r2SCAN run on In6Pt4Y in I-42m finished: resistivity–mean free path product along the worst axis = 46.1 ×10⁻¹⁶ Ω m²
r2SCAN run on Cr2SiV in Ama2 finished: resistivity–mean free path product along the worst axis = 19.9 ×10⁻¹⁶ Ω m²
r2SCAN run on Ag2Au9Mg in P4/mmm finished: resistivity–mean free path product along the worst axis = 11.0 ×10⁻¹⁶ Ω m²
r2SCAN run on Cu2NiY6 in Immm finished: resistivity–mean free path product along the worst axis = 44.1 ×10⁻¹⁶ Ω m², degree of spin polarization of the current = -1 %
r2SCAN+rVV10 run on Ac4Br5Ir in Immm finished: resistivity–mean free path product along the worst axis = 433 ×10⁻¹⁶ Ω m²
r2SCAN run on Ag2InMg5 in I4/mcm finished: resistivity–mean free path product along the worst axis = 17.3 ×10⁻¹⁶ Ω m²
r2SCAN run on CrMnNi4Sn2 in R-3m finished: resistivity–mean free path product along the worst axis = 14.7 ×10⁻¹⁶ Ω m², degree of spin polarization of the current = 41 %
r2SCAN run on AlNbNi in Amm2 finished: resistivity–mean free path product along the worst axis = 32.3 ×10⁻¹⁶ Ω m², degree of spin polarization of the current = 11 %
r2SCAN run on Ga3HfSc in Cmcm finished: resistivity–mean free path product along the worst axis = 28.8 ×10⁻¹⁶ Ω m²
r2SCAN run on AlCuNb in I4mm finished: resistivity–mean free path product along the worst axis = 37.5 ×10⁻¹⁶ Ω m²
r2SCAN+U+rVV10 run on Cl5CuPt in C2/c finished: resistivity–mean free path product along the worst axis = 499 ×10⁻¹⁶ Ω m²
r2SCAN+rVV10 run on ordered Sr4Sb0.5As2.5 in I-4 finished: resistivity–mean free path product along the worst axis = 38.5 ×10⁻¹⁶ Ω m²
r2SCAN run on La2Pd2Pt4Si in I4/mmm finished: resistivity–mean free path product along the worst axis = 25.6 ×10⁻¹⁶ Ω m²
r2SCAN run on Pd14PtSe in Amm2 finished: resistivity–mean free path product along the worst axis = 19.5 ×10⁻¹⁶ Ω m², degree of spin polarization of the current = -28 %
r2SCAN+rVV10 run on CoNb3Te8 in P-6m2 finished: resistivity–mean free path product along the worst axis = 365 ×10⁻¹⁶ Ω m², degree of spin polarization of the current = -1 %
r2SCAN run on Sc2SeSn in Pmmn finished: resistivity–mean free path product along the worst axis = 76.0 ×10⁻¹⁶ Ω m²
r2SCAN run on Ca5Ni9P7 in P-6 finished: resistivity–mean free path product along the worst axis = 57.5 ×10⁻¹⁶ Ω m²
r2SCAN run on ordered YGa1.5Al0.5 in Fmmm finished: resistivity–mean free path product along the worst axis = 21.4 ×10⁻¹⁶ Ω m²
r2SCAN run on AgNb2Ni9 in P4/mmm finished: resistivity–mean free path product along the worst axis = 58.3 ×10⁻¹⁶ Ω m²
r2SCAN run on MnNbPd4 in C2/m finished: resistivity–mean free path product along the worst axis = 23.7 ×10⁻¹⁶ Ω m²
r2SCAN run on Y6As3P2Se in C2/m finished: resistivity–mean free path product along the worst axis = 46.1 ×10⁻¹⁶ Ω m²
r2SCAN run on BiIn6La in Cmmm finished: resistivity–mean free path product along the worst axis = 15.0 ×10⁻¹⁶ Ω m²
r2SCAN run on Sb2ScV2Zr in I4mm finished: resistivity–mean free path product along the worst axis = 56.7 ×10⁻¹⁶ Ω m²
r2SCAN run on Ca2Rh2Sn in P4/mbm finished: resistivity–mean free path product along the worst axis = 19.0 ×10⁻¹⁶ Ω m²
r2SCAN run on CoIr5Sc6 in Cmmm finished: resistivity–mean free path product along the worst axis = 28.9 ×10⁻¹⁶ Ω m², degree of spin polarization of the current = 2 %
r2SCAN run on AsBi2Sc4Se in P2/m finished: resistivity–mean free path product along the worst axis = 28.7 ×10⁻¹⁶ Ω m²
r2SCAN run on C4Sc2Zr3 in C2/m finished: resistivity–mean free path product along the worst axis = 46.0 ×10⁻¹⁶ Ω m², degree of spin polarization of the current = 1 %
r2SCAN+rVV10 run on Bi4Ca in C2/c finished: resistivity–mean free path product along the worst axis = 30.1 ×10⁻¹⁶ Ω m²
r2SCAN run on GeRh2SiSr in P4/nmm finished: resistivity–mean free path product along the worst axis = 67.6 ×10⁻¹⁶ Ω m²
r2SCAN run on Pd3Y4 in R-3m finished: resistivity–mean free path product along the worst axis = 15.4 ×10⁻¹⁶ Ω m²
r2SCAN run on Cu4P2SbSr in P4/mmm finished: resistivity–mean free path product along the worst axis = 25.5 ×10⁻¹⁶ Ω m²
r2SCAN+rVV10 run on Ba2La3Se6 in C2/m finished: resistivity–mean free path product along the worst axis = 50.7 ×10⁻¹⁶ Ω m²